{"formula": "yttrium iron silicide YFe3Si2", "sg": "P6/mmm, hexagonal", "xc": "r2SCAN", "ρ × λ (worst axis) [×10⁻¹⁶ Ω m²]": 53.1}
{"formula": "La7Co2In3 intermetallic", "sg": "Cmmm, orthorhombic", "xc": "r2SCAN", "ρ × λ (worst axis) [×10⁻¹⁶ Ω m²]": 58.2}
{"formula": "Y3Au5Al6 intermetallic", "sg": "Pmmn, orthorhombic", "xc": "r2SCAN", "ρ × λ (worst axis) [×10⁻¹⁶ Ω m²]": 87.7}
{"formula": "SrPdSn intermetallic", "sg": "P2_1/c, monoclinic", "xc": "r2SCAN", "ρ × λ (worst axis) [×10⁻¹⁶ Ω m²]": 76.1}
{"formula": "PrRu3B2", "sg": "P6/mmm", "xc": "r2SCAN", "ρ × λ (worst axis) [×10⁻¹⁶ Ω m²]": 12.4}
{"formula": "yttrium copper germanide Y2CuGe", "sg": "Amm2, orthorhombic", "xc": "r2SCAN", "ρ × λ (worst axis) [×10⁻¹⁶ Ω m²]": 50.3}
{"formula": "Mn2TaGa intermetallic", "sg": "P4/mmm, tetragonal", "xc": "r2SCAN", "ρ × λ (worst axis) [×10⁻¹⁶ Ω m²]": 63.6}
{"formula": "Y4PtGa3 intermetallic", "sg": "Pmm2, orthorhombic", "xc": "r2SCAN", "ρ × λ (worst axis) [×10⁻¹⁶ Ω m²]": 65.5}
{"formula": "Au4In2Bi intermetallic", "sg": "C2/c, monoclinic", "xc": "r2SCAN", "ρ × λ (worst axis) [×10⁻¹⁶ Ω m²]": 20.2}
{"formula": "Cu4 F2 La3 P4", "sg": "I4/mmm, tetragonal", "xc": "r2SCAN", "ρ × λ (worst axis) [×10⁻¹⁶ Ω m²]": 898}
{"formula": "Au6GaAl2 intermetallic", "sg": "C2/c, monoclinic", "xc": "r2SCAN", "ρ × λ (worst axis) [×10⁻¹⁶ Ω m²]": 16.7}
{"formula": "lanthanum platinum copper germanide La2Pt3CuGe4", "sg": "P-4m2, tetragonal", "xc": "r2SCAN", "ρ × λ (worst axis) [×10⁻¹⁶ Ω m²]": 26.8}
{"formula": "N2 Pa2 Po1", "sg": "I4/mmm, tetragonal", "xc": "r2SCAN", "ρ × λ (worst axis) [×10⁻¹⁶ Ω m²]": 43.6, "current spin polarization [%]": 100}
{"formula": "LaZn3Ga2 intermetallic", "sg": "C2/m, monoclinic", "xc": "r2SCAN", "ρ × λ (worst axis) [×10⁻¹⁶ Ω m²]": 31.3}
{"formula": "Hf4Cu2Zn5 intermetallic", "sg": "P2/m, monoclinic", "xc": "r2SCAN", "ρ × λ (worst axis) [×10⁻¹⁶ Ω m²]": 28.0}
{"formula": "Ba2InSn6 intermetallic", "sg": "P-3m1, trigonal", "xc": "r2SCAN", "ρ × λ (worst axis) [×10⁻¹⁶ Ω m²]": 49.3}